Simulation summary

We ran PBE on orthorhombic Cs2HfSe3 [No. 63] and found that its volume of the conventional unit cell (24 atoms) is 924.5 Å³.